Calculated properties

Crystal	Space group	Case	observed	Theory	Remark	Result
antifluorite magnesium germanide	Fm-3m, no. 225	on the r2SCAN structure	electronic permittivity 13.9	r2SCAN with independent particles and HSE06's gap	-	electronic permittivity 13.1
arsenic occupying the germanium site at the interface of GeO2 grown on (111)-oriented germanium	-	1.79×10¹⁴ per cm²	-	DFT (r2SCAN)	a nearly equal site gives another shift; energies inside the oxide are probably several eV too high; an idealized interface; this method failed its lab check	energy relative to the main interface site (in place of Ge, in the interior of Ge) 0.11 eV; energy relative to the main interface site (in place of Ge, in the sixth atomic layer of Ge) 0.15 eV; energy relative to the main interface site (in place of Ge, in the third atomic layer of Ge) 0.09 eV; energy relative to the main interface site (in place of Ge, in the second atomic layer of Ge) 0.00 eV; energy relative to the main interface site (in place of Ge, in the first atomic layer of Ge) 0.66 eV; energy relative to the main interface site (in place of O, in the interface) -0.04 eV
LaCdIn2Al4	P4/mmm	-	-	DFT (LDA)	-	density of states within about 0.4 eV of the Fermi level 0.402 states/eV per atom
copper magnesium oxide (CuMg5O6)	C2/m, no. 12	-	-	DFT (r2SCAN)	-	electron mass (along b) 5.5 m_e; electron mass (at 31° from the normal to the bc plane) 23 m_e
CsPO2N2H4	P4_32_12, no. 96	-	-	DFT (r2SCAN)	-	electron mass (in the ab plane) 0.46 m_e; electron mass (along c) 0.45 m_e
magnesium gold germanide (MgAu6Ge)	P4/mmm, no. 123	-	-	DFT (r2SCAN)	-	volume 17.6 Å³ per atom
zinc telluride	F-43m, no. 216	+1.5% shear strain between [110] and [001]	unstrained ZnTe (cubic, F-43m): band gap 2.26 eV (300 K)	RS-DDH	-	theoretical band gap 2.08 eV
SrPdCu2	Pmmn	-	-	DFT (r2SCAN)	-	interband ε2 (3 eV) 6.9; interband ε2 (5 eV) 3.7
SC16 gallium arsenide	Pa-3, no. 205	-	-	DFT (r2SCAN)	-	rms displacement along one axis at 298 K (Ga) 0.093 Å; rms displacement along one axis at 298 K (As) 0.084 Å
Rh-Al compound Rh5Al	Cmmm, no. 65	(100) face, 11.3 Å film	-	r2SCAN+SOC	-	density of states within about 0.2 eV of the Fermi level 1.248 states/eV per atom
zirconium titanium selenide (Zr3TiSe8)	Cmmm, no. 65	+3% uniaxial strain along [010], other dimensions held	-	hybrid DFT (HSE06)	-	mean distance to the nearest neighbour 2.578 Å; shortest distance from Ti to its first shell of neighbours 2.490 Å; longest distance from Ti to its first shell of neighbours 2.784 Å
magnesium pyrosulfate	P-1, no. 2	-	-	DFT (r2SCAN)	-	electron Frohlich coupling 2.49; electron polaron binding 188 meV; electron polaron mass 1.0 m_e; hole Frohlich coupling 11.8; mean longitudinal polar phonon 73 meV